First-principles data

| formula | symmetry | system | lab value | theory | remark | result |
|---|---|---|---|---|---|---|
| orthorhombic AgRbCO₃ | Ibca, #73 | - | - | r2SCAN | - | E_f -1.41 eV atom⁻¹ |
| monoclinic CrCuTe₄ | C2/m, #12 | - | - | r2SCAN+rVV10 | - | average volume per atom 25.5 Å³ per atom |
| RbRaNbS4 | P21/m | - | - | r2SCAN+rVV10 shifted to the HSE06 gap | - | n(589 nm) nearly ⊥ ab 2.25; RI at 589 nm (along b) 2.31; n(589 nm) at 7° from the a axis 2.34 |
| CaZn3O4 | Cm | - | - | PBEsol | - | effective mass of electrons 0.22 m0 |
| monoclinic Ag₂SiSe₃ | P2₁/c, #14 | Se vacancy (VSe), 4e (0.04, 0.75, 0.85) | - | DD-RSH-CAM | further charges may be stable | (2+/0) charge transition level above the VBM 0.59 eV; (2+/0) charge transition level below the CBM 1.57 eV |
| orthorhombic Ni₂YEuGe₄ | Amm2, #38 | - | - | r2SCAN | - | plasma frequency 3.41 eV; root-mean-square Fermi velocity 3.92 ×10⁵ m/s; ρλ 18.2 ×10⁻¹⁶ Ω m²; minimum unscreened plasma frequency 2.78 eV; maximum Drude plasma frequency 3.83 eV; ρλ along the most favorable axis 14.5 ×10⁻¹⁶ Ω m² |
| Hf2Mn | Fd-3m | - | - | r2SCAN + spin-orbit coupling | - | MCA constant -3.28 MJ/m³; E_MCA -1.2 meV per magnetic atom |
| WMoS4 | Cmm2 | Re on W's site | - | r2SCAN+rVV10 with HSE06 band edges | further charges may be stable | ZPL energy for hole capture by the -1 charge state 1.20 eV; Franck–Condon shift for hole capture at charge -1 0.17 eV; avg. phonon energy (h⁺ capture at q = -1) 25 meV; Huang–Rhys factor S (lower bound, hole capture, q = -1) 6.8; classical activation energy for non-radiative capture of a hole by the defect with charge -1 1.60 eV; vertical emission energy for radiative hole capture by the -1 state 1.03 eV |
| orthorhombic gadolinium orthoaluminate | - | 300 K | - | r2SCAN | - | wavenumber below which vibrational modes carry 50% of the heat current 68 1/cm; wavenumber below which vibrational modes carry 90% of the heat current 362 1/cm |
| monoclinic SiCO₄ | C2, #5 | - | - | r2SCAN+rVV10 | - | theoretical density 2.08 g/cm³; energy relative to the most stable decomposition products 29 meV per atom; cohesive energy per atom 6.18 eV atom⁻¹ |
| MgZnS2 | Cc | - | - | PET-OMAD-S (machine-learned potential) | - | energy relative to the Cm ordering 0.055 meV per atom |
| monoclinic C₇H₅IO₂ | P2₁, #4 | pressurized to 4.5 GPa | - | LDA | - | harmonic average of the effective mass of holes over crystal directions 1.178 m0 |
| HfCoSi | P4/nmm | - | - | r2SCAN | - | absolute value of eQV_zz/h at the cobalt nucleus 25.8 MHz; highest pure quadrupole resonance frequency of cobalt 5.53 MHz; silicon electric field gradient (Vzz) 0.01 ×10²¹ V/m² |
| orthorhombic HgSrNa₂Sb₂ | Pmc2₁, #26 | - | - | r2SCAN+rVV10 | - | strontium electric field gradient (Vzz) 1.99 ×10²¹ V/m²; asymmetry parameter of the electric field gradient at Sr 0.44; absolute value of eQV_zz/h at the strontium nucleus 14.6 MHz; highest pure quadrupole resonance frequency of strontium 2.40 MHz |
| orthorhombic MnNiLiO₄ | Imma, #74 | - | - | r2SCAN+U | - | E_f -1.71 eV atom⁻¹ |
| trigonal K₂CsF₃ | P3̄m1, #164 | - | - | r2SCAN shifted to the HSE06 gap | - | static refractive index n(0) 1.45; optical dielectric constant 2.11; real part of the complex refractive index at 589 nm 1.46; long-wavelength birefringence 0.005; birefringence Δn at 589 nm 0.005; Vd 86 |
| monoclinic ZnAg₂Sr₈ | Cm, #8 | - | - | r2SCAN | - | plasma frequency 1.67 eV; root-mean-square Fermi velocity 2.51 ×10⁵ m/s; ρλ 49.3 ×10⁻¹⁶ Ω m²; minimum unscreened plasma frequency 1.40 eV; maximum Drude plasma frequency 1.79 eV; ρλ along the most favorable axis 42.2 ×10⁻¹⁶ Ω m² |
| trigonal Zn₂Pt₃ | P3̄m1, #164 | - | - | r2SCAN | - | bulk modulus 178 GPa |
| monoclinic Al₂ZnSe₂S₂ | C2, #5 | - | - | r2SCAN | - | specific heat cv at 298 K 0.451 J/g·K |
| monoclinic ScAgCaS₃ | P2₁/m, #11 | - | - | r2SCAN | - | electron DOS effective mass 0.75 m0; effective density of states at the conduction band edge at 300 K 1.6e+19 cm^-3; gap to the next-higher conduction band 0.26 eV; hole effective mass mh* 0.62 m0; hole DOS effective mass 0.87 m0; effective density of states in the valence band at 300 K 2e+19 cm^-3 |
| SrO2 | I4/mmm | - | a = 3.567, c = 6.616 Å (tetragonal CaC2 type) | r2SCAN | - | lattice parameter along the a axis 3.538 Å; c-axis lattice parameter 6.675 Å |
| cubic stannic sulfide | Fd3̄m, #227 | Cl incorporated on the S sublattice (ClS) | - | HSE06 | - | (1+/0) charge transition level above the VBM 2.03 eV; (1+/0) charge transition level below the CBM 0.04 eV |
| triclinic C₁₆H₁₄F₂O₃S | P1, #1 | - | - | r2SCAN+rVV10 | - | hole eff. mass (16° from [101̄]) 43 m0; hole effective mass at 21° from the normal to the bc plane 49 m0 |
| monoclinic ordered Cd₀.₅Zn₀.₅Te | Cm, #8 | H at an interstitial site (Hᵢ) | - | r2SCAN+rVV10 with HSE06 band edges | - | (1+/1-) charge transition level above the VBM 0.83 eV; (1+/1-) charge transition level below the CBM 1.01 eV |